crystal, space group, theory, birefringence, refractive index, expt.
CoCs2SiO4, "Cmc21, orthorhombic", "HSE06, on the structure from r2SCAN+U, of the electrons alone, at long wavelengths", 0.041, 1.698, -
cubic perovskite potassium tantalate, -, "r2SCANh, of the electrons alone, at long wavelengths", 0.000, 2.152, "refractive index = 2.229 (single crystal, at 633 nm)"
Zn3TeS2, "Cc, monoclinic", "r2SCANh, of the electrons alone, at long wavelengths", 0.014, 2.451, -
Ga2BAs3O12, "P63/m, hexagonal", "r2SCANh, of the electrons alone, at long wavelengths", 0.021, 1.730, -
CsRb2Ho(PO4)2, P-3m1, "r2SCAN, of the electrons alone, at long wavelengths", 0.031, 1.651, -